Calculated properties

r2SCAN run on BaCuFO4P (space group P212121, #19) finished: rms displacement u_rms of P along [100] at T = 298 K = 0.080 Å, RMS atomic displacement (P, b axis, 298 K) = 0.072 Å, square root of the c-axis mean-square displacement (MSD) of P at 298 K = 0.069 Å, rms displacement u_rms of O along [100] at T = 298 K = 0.109 Å, RMS atomic displacement (O, b axis, 298 K) = 0.102 Å, square root of the c-axis mean-square displacement (MSD) of O at 298 K = 0.093 Å
r²SCAN+rVV10 run on Rh(001) on LaAlO3(10−10) (rhombohedral perovskite structure) (remark: this method failed a lab check: a work of adhesion's change between two substrates) finished: work of separation = 1.52 J/m^2, metal–substrate work of adhesion Wa (not exceeding 2σ_metal) = 1.52 J/m^2, contact angle = 120 deg
HSE06+SOC run on As2BaHfO8 (space group C2/m, #12), conduction electrons finished: maximum power factor divided by relaxation time at 300 K = 8.7 ×10¹⁰ W/(m K² s), maximum power factor divided by relaxation time at 600 K = 21 ×10¹⁰ W/(m K² s), maximum power factor divided by relaxation time at 900 K = 33 ×10¹⁰ W/(m K² s)
r²SCAN+rVV10 run on C13H20BNO2 (space group P-1) finished: E(VB) − E(VB−1) = 0.01 eV
PBEsol run on Mn5Fe2 (space group C2/c), (001) surface, 15.6 Å film (remark: doubtful) finished: workfunction = 4.2 eV
r²SCAN and r²SCAN+rVV10 run on ordered GeSe0.5S0.5 (space group Pmc21, #26) finished: static dielectric constant ε0 = 19
PBEsol run on Cd4O4Tl (space group I4/m, #87) finished: mean atomic volume = 15 Å³ per atom
r2SCAN run on TlICl4 (space group Fddd), (021) surface finished: γ_surf = 0.1 J/m^2
r²SCAN+rVV10 run on Ra2TeS (space group R-3m) finished: valence-band hole effective mass within the ab plane = 0.87 m_e, c-axis hole effective mass = 1.5 m_e
r2SCAN run on FePt2 (space group Immm, #71) finished: plasma frequency = 6.11 eV, RMS Fermi velocity = 5.97 ×10⁵ m/s, bulk resistivity × electron mean free path = 9.18 ×10⁻¹⁶ Ω m², minimum unscreened plasma frequency = 5.25 eV, max. plasma freq. = 7.53 eV, product of resistivity and electron mean free path along the most favourable axis = 5.81 ×10⁻¹⁶ Ω m²
r²SCAN+rVV10 run on BaTe3Zr (space group Pnma, #62) finished: stiffness coefficient c44 = 25.7 GPa, stiffness coefficient c55 = 21.5 GPa, stiffness coefficient c66 = 32.8 GPa
r2SCAN run on Ni2SbTe (space group Pbcm, #57) finished: number of electrons in occupied 3d states per Ni atom = 8.9, DOS-weighted average of E − EF over occupied Ni 3d states = -2.14 eV, number of electrons in occupied 5s states per Sb atom = 1.7, DOS-weighted average of E − EF over occupied Sb 5s states = -9.93 eV, number of electrons in occupied 5p states per Sb atom = 3.4, DOS-weighted average of E − EF over occupied Sb 5p states = -4.03 eV
r²SCAN with HSE06 band edges run on AlCu2InSe4 (space group I-4, #82), Cu_In (remark: further charges may be stable) finished: N_unpaired (q = 0) = 2, N_unpaired (q = -1) = 1, N_unpaired (q = -2) = 0.00
SOGGA run on Na2Pd3 (space group C2/m) finished: mean atomic volume = 20 Å³ per atom
MACE-MPA-0 (machine-learned potential) run on MgScTa (space group I4mm) (remark: without LO-TO splitting) finished: highest phonon wavenumber at q = 0 (without LO–TO splitting) = 207 1/cm
r²SCAN with HSE06 band edges run on Al10O16Zn (space group R3m, #160), H_i, in the growth that favours it most (remark: further charges may be stable) finished: midgap formation energy = 0.63 eV